First-principles data

Formula  Space group  Case  Method  Result
TlIF4  C2/c, no. 15  -  r2SCAN  energy separation ΔE to the next valence band 0.01 eV
Rb2CoPd2S4  Fmmm, no. 69  -  r²SCAN+rVV10  electron effective mass m* 1.20 m_0
Ti2PdGe2  C2/m, no. 12  -  r2SCAN  stiffness matrix element C44 65.5 GPa; stiffness matrix element C55 71.8 GPa; stiffness matrix element C66 61.7 GPa; stiffness matrix element C15 11.2 GPa; stiffness matrix element C25 11.9 GPa; stiffness matrix element C35 3.3 GPa
K2SnSe3  P-1, no. 2  (210) surface plane  r2SCAN  surface energy per unit area 0.16 J/m²